crystal  space group  case  theory  remark  result  measured
tetragonal CaMg6NiO8  P4/mmm, #123  -  r2SCAN+U  -  ΔEf -2.78 eV/atom  -
orthorhombic Ag2I4Ni  Fmm2, #42  -  r2SCAN+U+rVV10  -  cell volume per atom 34.4 A^3/atom  -
CaPbBr4  C2/m  -  r2SCAN+rVV10  -  occupation n_6s per Pb atom 2.0; occupied Pb 6s band centre relative to the VBM -6.41 eV; occupation n_6p per Pb atom 1.4; occupation n_4p per Br atom 5.5; occupied Br 4p band centre relative to the VBM -1.76 eV  -
RbCuNb3Cl9  P-1  -  r2SCAN  -  electron density-of-states effective mass 16 m₀; conduction band effective density of states Nc at 300 K 1.6e+21 cm⁻³; energy separation to the next conduction band 0.00 eV; hole effective mass 33 m₀; density of states effective mass of holes 15 m₀; valence-band effective DOS at 300 K 1.4e+21 cm⁻³  -
monoclinic FeO8Ta2Zn2  C2/c, #15  -  r2SCAN+U and HSE06  -  highest polar longitudinal optical phonon frequency 847 cm^-1  -
SiO2  P6322  -2.4% uniaxial strain along [11-20]  r2SCAN  -  calculated band gap 6.21 eV  unstrained SiO2 (phase not stated): band gap = 9.0 eV (indirect)
monoclinic O8Ta2VZn2  C2/c, #15  -  r2SCAN+U shifted to the HSE06 gap  -  calculated blueshift of the absorption onset from the bandgap 0.05 eV; optical absorption edge at 10 μm⁻¹ (direct transitions only) 2.78 eV; absorption coefficient at 589 nm from direct transitions 0.00 per μm; limiting efficiency of a 0.5-micrometre-thick solar cell based on the direct absorption spectrum 14.3 %  -
CaY2Po4  P2/m  -  r2SCAN+rVV10  -  mh* along b 0.28 m₀; hole mass along the a-axis 0.36 m₀; out-of-plane hole effective mass (⊥ ab) 0.78 m₀  -
tetragonal Se2SnTe2Zn3  P4/mmm, #123  -  AM05  doubtful: it includes the strain energy of another functional's geometry  ΔEf -0.17 eV/atom  -
rhombohedral Ag2O6TeZr  R-3, #148  -  r2SCAN  -  cell volume per atom 12.3 A^3/atom  -
orthorhombic AlY2Zn2  Cmmm, #65  -  r2SCAN  -  electric field gradient (EFG) Vzz at yttrium nuclei -2.85 ×10²¹ V/m²; asymmetry parameter η of the Y EFG tensor 0.83; electric field gradient (EFG) Vzz at zinc nuclei 5.92 ×10²¹ V/m²; asymmetry parameter η of the Zn EFG tensor 0.49; magnitude of CQ(Zn) 17.5 MHz; highest zero-field quadrupole resonance frequency of the Zn nuclei 5.02 MHz  -
Li3Fe2Cl8  C2/m  -  r2SCAN+U  -  average atomic basin volume of lithium from Bader analysis 3.7 Å3; average atomic basin volume of iron from Bader analysis 12.2 Å3; average atomic basin volume of chlorine from Bader analysis 30.5 Å3  -
stannite Cu2HgSe4Sn  I-42m, #121  +2.4% biaxial strain in (001), no Poisson relaxation  vdW-DF2  -  reflectance at 589 nm 30.84 %; refractive index at a wavelength of 589 nm 2.832; k (589 nm) 1.302; refractive index at a wavelength of 193 nm 1.727; k (193 nm) 1.958  -
antifluorite diiridium phosphide  -  (210) surface  PBEsol  -  work function 5.37 eV  -
tetragonal protactinium diphosphide (PaP2)  P4/nmm, #129  (100) surface, PaP2-terminated, with PaP2 beneath  r2SCAN  -  work function 4.41 eV  -
rhombohedral CoGa4Ni2Y  R-3m, #166  -  r2SCAN  -  shear modulus 57.3 GPa; Young's modulus E 148 GPa; Poisson's ratio 0.29; mass per unit volume 7.51 g/cm³; inverse volume compressibility 114 GPa; universal anisotropy 1.9  -
cubic AgInPdSc  F-43m, #216  -  MACE-MPA-0 (machine-learned potential)  -  softest optical mode frequency at q = 0 (negative if unstable) 72.56 cm^-1  -
monoclinic ytterbium niobate  -  -  r2SCAN  -  E above hull 0.0 meV per atom; atomisation energy per atom 6.57 eV/atom; mass per unit volume 7.67 g/cm³; formation energy per atom including spin-orbit coupling -3.284 eV/atom  -
monoclinic ordered Hf0.75Zr0.25S2  P2/m, #10  -  r2SCAN50  doubtful: it includes the strain energy of another functional's geometry  configurational energy (R-3m ordering taken as zero) 0.145 meV per atom  -
rhombohedral ordered In0.5Ga0.5S0.5Se0.5  R3m, #160  (0001) biaxial strain, ε = +0.8%  r2SCAN+D3(BJ)  -  calculated direct gap Eg,dir 0.894 eV  -
orthorhombic AlGa5Sc6  Immm, #71  -  r2SCAN  -  DOS at EF 0.40 per eV per atom  -
CdI2-type tin diselenide  -  fluorine incorporated on the selenium sublattice  DD-RSH-CAM  further charges may be stable  (+/0) level relative to the valence band maximum 1.43 eV; (+/0) level's depth below the conduction band minimum 0.02 eV  -
tetragonal KNaO  P4/nmm, #129  -  TDDFT on the F centre (PBE0, in an embedded cluster)  -  TDDFT ⟨E_abs⟩ of the F center 3.42 eV; F-centre excitation energy (lowest band component, TD-DFT) 3.34 eV; TD-DFT splitting of the F-centre absorption band 0.12 eV  -
C8H10BrNO  P-1  -  r2SCAN+rVV10  -  energy separation between the two highest valence bands 0.05 eV  -